A15 V₃Pt | DFT-PBEsol | unit cell volume: 107.4 Å³ | number of atoms in the cell: 8